| Formula | Symmetry | Case | Functional | Remark | Result | observed |
|---|---|---|---|---|---|---|
| CuPdO3 | P-1 | - | r2SCAN | - | CBM effective mass 3.20 m₀ | - |
| Fr4TlBr5 | I4 | - | r2SCAN shifted to the HSE06 gap+SOC | - | photon energy at which the direct absorption coefficient reaches 1 μm⁻¹ 4.39 eV; calculated absorption onset energy minus bandgap 0.01 eV; photon energy at which the direct absorption coefficient reaches 10 μm⁻¹ 4.39 eV; absorption coefficient at 589 nm from direct transitions 0.00 per μm; limiting efficiency of a 0.5-micrometre-thick solar cell based on the direct absorption spectrum 0.0 % | - |
| hafnon (HfSiO4) | - | boron at the silicon position | HSE06 | - | μ_spin(q = +1) 2 μ_B; μ_spin(q = 0) 1 μ_B; μ_spin(q = -1) 0 μ_B | - |
| K2AgCuCl4 | Imma | - | r2SCAN+rVV10 | - | mean atoms-in-molecules (AIM) basin volume for K 20.6 Å^3; mean atoms-in-molecules (AIM) basin volume for Ag 22.9 Å^3; mean atoms-in-molecules (AIM) basin volume for Cu 17.3 Å^3; mean atoms-in-molecules (AIM) basin volume for Cl 31.3 Å^3 | - |
| K8CaSe9 | Cm | middle dopant–dopant configuration | LDA | doubtful: it includes the strain energy of another functional's geometry | pair binding energy (negative = bound) 0.726 eV | - |
| AsF3 | Pna21 | at a pressure of 4.5 GPa | r2SCAN+D3(BJ) | - | largest As–ligand distance in the first coordination shell 1.761 Å | - |
| Li2NH | Pnma | - | r2SCAN | - | EFG Vzz (N) 6.46 ×10²¹ V/m²; quadrupole asymmetry parameter for nitrogen 0.13; N quadrupolar coupling magnitude 3.19 MHz; highest-frequency N NQR line 2.50 MHz; EFG Vzz (H) 3.69 ×10²¹ V/m²; quadrupole asymmetry parameter for hydrogen 0.08 | - |
| ZnS2O6F2 | P-3 | at T = 300 K | r2SCAN+rVV10 | - | median heat-carrier speed 2.3 km/s; median heat-carrier lifetime 3.7 ps | - |
| B1 LiH | - | - | r2SCAN | - | ΔEf -0.47 eV/atom | formation enthalpy -91 kJ/mol (NaCl type, 298 K) |
| Cu2ZnGeTe3S | Cm | - | HSE06+SOC | - | undoped electrical conductivity over relaxation time at 300 K 0.00034 ×10¹⁸ per Ω m s; undoped electrical conductivity over relaxation time at 600 K 0.049 ×10¹⁸ per Ω m s; undoped electrical conductivity over relaxation time at 900 K 0.36 ×10¹⁸ per Ω m s | - |
| Zn3Te2Se | Immm | - | LDA | - | DOS within ~0.2 eV of EF 0.396 states/eV per atom | - |
| CuAg2NbS3Te | Cm | Cm ordered phase, 50% dissimilar pairs | HSE06 | - | volume 27.0 A^3/atom | - |
| CoIn2GeO6 | R3 | - | r2SCAN+U | - | mean onsite force constant of the cobalt atoms 168 N/m; mean onsite force constant of the indium atoms 272 N/m; mean onsite force constant of the germanium atoms 383 N/m; mean onsite force constant of the oxygen atoms 214 N/m | - |
| zinc-blende ZnTe | - | tungsten at the zinc position, 1 out of 16 | DD-r2SCANH | - | calculated max. energy gap near EF 1.403 eV; calculated occupied-unoccupied gap 1.403 eV | undoped ZnTe (F-43m): band gap 2.26 eV (bulk) |
| GeSe2 | P41212 | - | evGW@r2SCAN | - | calculated energy gap 2.55 eV | GeSe2 (amorphous): optical gap 2.2 eV (optical absorption) |
| Mg2SnI6 | C2/m | - | r2SCAN+rVV10 | - | volume 36.8 A^3/atom | - |
| Ta2RhPt | P4/mmm | - | r2SCAN | - | highest-frequency Ta NQR line 40.8 MHz; EFG Vzz (Rh) -2.61 ×10²¹ V/m²; quadrupole asymmetry parameter for rhodium 0.00 | - |
| SeO2 | Pmc21 | (100) in-plane biaxial strain of +1.5%, no out-of-plane cell relaxation | r2SCAN+D3(BJ) | - | median photon energy of the optical transitions 7.227 eV; elastic strain energy 0.513 meV per atom; average in-plane stress (tensile positive) 0.823 GPa | - |
| Hf2NbFe8Al | R3m | - | r2SCAN | - | electronic density of states N(EF) with SO coupling 0.52 per eV per atom; cohesive energy per atom with spin-orbit coupling (SOC) 5.09 eV/atom | - |
| LiNbO3 | R3m | - | r2SCAN | - | CBM effective mass 1.20 m₀ | - |
| Mg3ZnTe4 | P-43m | tellurium vacancy, under the most favorable growth conditions for the defect | r2SCAN+rVV10 with HSE06 band edges | - | E_f(q = +2, EF = E_VBM) -0.02 eV; E_f(q = +1, EF = E_VBM) 1.46 eV; E_f(q = 0, EF = E_VBM) 2.74 eV; E_f(q = -1, EF = E_VBM) 5.13 eV; E_f(q = -2, EF = E_VBM) 7.77 eV | - |
| CaYCuSe3 | Cmcm | - | PBEsol | - | calculated min. direct gap 1.157 eV | - |
| BaIr2GaGe | P4/nmm | - | r2SCAN | - | bare Drude plasma energy 3.72 eV; smallest principal Drude plasma energy ħω_p 3.44 eV; energy of the lowest-lying plasmon 12.65 eV; solar absorptance αs (opaque) 45 %; luminous transmittance of a 10 nm thick film 27 %; hyperbolic spectral bandwidth Δ(ħω) 0.00 eV | - |
| Na2CaEuF8 | I-4m2 | - | r2SCAN shifted to the HSE06 gap | - | calculated absorption onset energy minus bandgap 0.23 eV; photon energy at which the direct absorption coefficient reaches 10 μm⁻¹ 0.87 eV; absorption coefficient at 589 nm from direct transitions 9.1 per μm; limiting efficiency of a 0.5-micrometre-thick solar cell based on the direct absorption spectrum 15.5 % | - |
| Mg12PdIn3 | P4/mmm | - | r2SCAN | - | G 21.9 GPa; modulus of elasticity in tension 57.0 GPa; lateral contraction ratio ν 0.30; volumetric mass density 3.64 g cm⁻³; incompressibility K 48.5 GPa; A^U 1.0 | - |
| fluorite-type SrF2 | - | - | r2SCAN | - | E above hull 0.0 meV per atom; cohesion energy 5.42 eV/atom; volumetric mass density 4.30 g cm⁻³ | cohesive energy 5.3 eV per atom, density 4.24 g/cm³ (293 K) |
| Li2CdSi | F-43m | - | PBEsol | - | lowest optical-branch frequency at the BZ center (negative for an imaginary mode) 203.1 1/cm | - |
| CaNiF6 | R-3 | - | r2SCAN+U | - | electron mass m* in the basal (ab) plane 9.1 m₀; electron effective mass me* along the c direction 11 m₀ | - |
| K3H2F | Immm | - | HSE06 | - | ΔEf -1.08 eV/atom | - |
| ZnMnScS4 | Imma | at T = 300 K | r2SCAN | metallic, and in good metals electrons carry most of the heat; the lattice part leaves out scattering by electrons, so may be too high | κL along a in a single 100 nm grain 3.4 W m-1 K-1; lattice thermal conductivity along the b axis within a single 100 nm grain 3.0 W m-1 K-1; lattice thermal conductivity along the c axis within a single 100 nm grain 2.9 W m-1 K-1 | - |
| GaN | - | Pd migration by the interstitial mechanism, wurtzite, charge +2, unpaired electrons: 2 | RPA+ on r2SCAN's orbitals | If the spin changes on the way, to 0 unpaired electrons, the barrier in r2SCAN could be as low as 0.41 eV; If the spin changes on the way, to 0 unpaired electrons, the barrier in HSE06 could be as low as 0.44 eV; this method missed its lab check | energy barrier for diffusion within the (0 0 1) plane 0.72 eV | - |
| C2H8Co2O8P2 | P21/c | - | r2SCAN+rVV10 | - | B/G 2.91; longitudinal speed of sound 5.25 km/s; shear-wave speed cs 2.55 km/s; average sound speed v_avg 2.86 km/s; θD 408 K; minimum lattice contribution to the thermal conductivity 1.3 W m-1 K-1 | - |